DFT results

Compound	Space group	Method	Remark	Result
trigonal AgLi2IrH6	No. 164	PBEsol	-	cell volume V 103.4 Å³; number of atoms in the cell 10
HfZrFe2Si2	P-62m	SevenNet-l3i5 (machine-learned potential)	-	volume of the conventional unit cell (18 atoms) 265.1 Å³
TaW	Cmmm	r2SCAN	-	cell volume V 67.13 Å³; number of atoms in the cell 4; volume per atom 16.78 Å³
hexagonal SrLa2Cu3Ag3	No. 189	PET-OMAD-S (machine-learned potential)	doubtful: it relaxed to a cell whose proportions differ from the given one's by over 8%	cell volume V (9 atoms) 198.0 Å³
CsKKr4Te	P-6m2	r2SCAN	-	conventional cell volume (7 atoms) 313.5 Å³
rhombohedral Zn2ScAl3O8	No. 166	WC	-	unit-cell volume (hexagonal axes, Z = 3) 424.9 Å³
cubic lanthanum bismuthide (LaBi)	No. 225	PBEsol	-	unit-cell volume 282.1 Å³; number of formula units Z 4
orthorhombic MgCdO2	No. 59	r2SCAN	-	cell volume V 90.45 Å³; number of formula units Z 2
monoclinic Sr12GeAs3N4	No. 6	r2SCAN	-	unit cell volume 530.4 Å³; number of atoms in the cell 20
orthorhombic La2SnSb	No. 63	PBEsol	-	volume of the unit cell (16 atoms) 519.4 Å³; volume per atom 32.46 Å³
orthorhombic Ge2N2O	No. 36	MACE-MPA-0 (machine-learned potential)	-	cell volume (20 atoms) 283.1 Å³
B2 AuZn	No. 221	PBE	-	unit-cell volume 32.10 Å³; number of atoms in the cell 2; volume per atom 16.05 Å³
monoclinic W9O25Cl4	No. 3	r2SCAN	-	conventional cell volume (76 atoms) 1674 Å³; volume per atom 22.02 Å³
hexagonal Ti4AlSn	No. 187	PBEsol	-	volume of the unit cell (6 atoms) 101.5 Å³
triclinic Cu2InAlTeSe3	No. 1	PBEsol	-	conventional cell volume 191.5 Å³; number of formula units Z 1
orthorhombic Nb2MoGe	No. 40	r2SCAN	-	conventional cell volume 260.6 Å³; number of formula units Z 4
cubic Hf2Rh6C	No. 225	PBEsol	-	conventional cell volume (Z = 4) 497.0 Å³
orthorhombic Nb2TcRhAs2	No. 31	r2SCAN	-	unit cell volume 186.1 Å³; number of formula units Z 2
trigonal KNa2In(PO4)2	No. 147	r²SCAN+rVV10	-	cell volume (14 atoms) 178.8 Å³
Ru4HfZrSi4	P4/mmm	SCAN	-	volume of the conventional unit cell 151.6 Å³; number of formula units Z 1
monoclinic Ti8C6SbAs	No. 10	GFN1-xTB (tight binding)	-	unit cell volume (Z = 1) 175.9 Å³
TaMoSi2	Pmm2	r²SCAN+rVV10	-	unit cell volume (Z = 1) 60.63 Å³
trigonal Cu2FI	No. 156	SevenNet-0 (machine-learned potential)	doubtful: it relaxed to a cell whose proportions differ from the given one's by over 8%	unit cell volume 74.02 Å³; number of atoms in the cell 4
trigonal ordered CdSe0.5Te0.5	No. 156	PBEsol	-	unit cell volume 123.0 Å³; number of atoms in the cell 4; volume per atom 30.76 Å³